| compound | space group | theory | remark | static dielectric constant ε_0 |
|---|---|---|---|---|
| monoclinic MoO6Sr2Yb | P21/c | PBEsol+U | - | 27.1 |
| tetragonal As2CsMg2Rb | P4mm | DFT-PBEsol | doubtful | 12.2 |